crystal & space group & theory & result \\
\hline
tetragonal Bi2AlGa & P-4m2 & optB88-vdW & unit-cell volume 134.9 Å³; number of formula units Z 1 \\
rhombohedral Mo12Mg7Rb2O32 & R-3m & r²SCAN & unit-cell volume (hexagonal axes, Z = 3) 1911 Å³ \\
hexagonal GaNi2Mg & P63/mmc & HSE06 & unit-cell volume 111.4 Å³; number of atoms in the cell 8 \\
samarium pyrogermanate pyrochlore & - & HSE06 & unit-cell volume 1014 Å³; number of atoms in the cell 88; volume per atom 11.52 Å³ \\
gallium antimonide (GaSb) & - & r2SCAN+D4 & unit-cell volume 227.9 Å³; number of atoms in the cell 8 \\
rhombohedral NiTiSi4 & R-3m & LDA & unit-cell volume (hexagonal axes, 18 atoms) 253.0 Å³; volume per atom 14.05 Å³ \\
monoclinic Pd2F5 & C2/c & PET-OMat-S (machine-learned potential) & unit-cell volume (28 atoms) 393.0 Å³ \\
monoclinic TiAl9Cu5S20 & C2/m & r²SCAN & unit-cell volume 2436 Å³; number of atoms in the cell 140; volume per atom 17.40 Å³ \\
tetragonal InLa5S4 & I4/m & r2SCAN+rVV10 & unit-cell volume (Z = 2) 544.0 Å³ \\
TiNbGeSi3 & C222 & PBEsol & unit-cell volume (24 atoms) 347.5 Å³ \\
triclinic ZrHf2Se4 & P1 & PET-MAD-S 1.6 (machine-learned potential) & unit-cell volume (Z = 1) 155.7 Å³ \\
trigonal AlB3N2P2 & P3m1 & GFN1-xTB (tight binding) & unit-cell volume (Z = 1) 106.8 Å³ \\
orthorhombic BiSrO2Cl & Cmcm & LDA & unit-cell volume (20 atoms) 380.1 Å³ \\
tetragonal Rh4ThB4 & P42/nmc & r²SCAN & unit-cell volume 217.1 Å³; number of atoms in the cell 18 \\
tetragonal Al2CuNiPt2Ti2 & P-4m2 & PET-OMat-S (machine-learned potential) & unit-cell volume 114.9 Å³; number of atoms in the cell 8 \\
orthorhombic PdCs2As2 & Cmcm & PBE & unit-cell volume 710.2 Å³; number of atoms in the cell 20 \\
rhombohedral CuV3P6O24 & R3 & r²SCAN & unit-cell volume (hexagonal axes) 1264 Å³; number of formula units Z 3 \\
hexagonal Be4CoNb & P-6m2 & r²SCAN & unit-cell volume (Z = 1) 60.30 Å³ \\
tetragonal AlScN2 & P4/mmm & SevenNet-0 (machine-learned potential) & unit-cell volume (4 atoms) 40.52 Å³; volume per atom 10.13 Å³ \\
V4Rh4ZnIn3 & I4mm & PBEsol & unit-cell volume 376.2 Å³; number of atoms in the cell 24; volume per atom 15.68 Å³ \\
monoclinic LiNaSi4N6 & Cm & PET-OMat-S (machine-learned potential) & unit-cell volume (24 atoms) 249.6 Å³ \\
orthorhombic CoFeAs2 & Pmn21 & PBEsol & unit-cell volume (8 atoms) 103.2 Å³ \\
dolomite calcium magnesium carbonate & - & r²SCAN & unit-cell volume (hexagonal axes, Z = 3) 319.2 Å³ \\
AlTi2C MAX phase & - & r²SCAN & unit-cell volume 110.9 Å³; number of atoms in the cell 8 \\